First-principles data

scandium copper silicide (ScCuSi3) (P2/m)
functional: r²SCAN
shear modulus: 67.5 GPa
Young's modulus: 169 GPa
Poisson ratio: 0.25
density: 4.04 g/cm³
hydrostatic bulk modulus: 110 GPa
universal anisotropy index: 0.40